Calculated properties

formula  symmetry  functional  result
rhombohedral Sn3Si2  R-3m, no. 166  optB88-vdW  unit cell volume (hexagonal axes) 889.6 Å³; number of atoms in the cell 30; volume per atom 29.65 Å³
tetragonal La2CeTe2Br5  I4/mmm, no. 139  r2SCAN+U  unit cell volume (Z = 4) 1296 Å³; volume per atom 32.41 Å³
orthorhombic GeS  -  LDA  unit cell volume 151.4 Å³; number of formula units Z 4
TiSn  P63/mmc  HISS  unit cell volume (4 atoms) 87.58 Å³
CoRhCl6  R-3  r2SCAN  unit cell volume (hexagonal axes) 486.7 Å³; number of formula units Z 3; volume per atom 20.28 Å³
hexagonal NaSnP  P63mc, no. 186  PET-MAD-S 1.6 (machine-learned potential)  unit cell volume (6 atoms) 151.4 Å³; volume per atom 25.23 Å³
rhombohedral NiAl  R-3m, no. 166  SevenNet-l3i5 (machine-learned potential)  unit cell volume (hexagonal axes, Z = 3) 75.14 Å³; volume per atom 12.52 Å³
Si3C5  P-43m  PBE  unit cell volume 74.20 Å³; number of atoms in the cell 8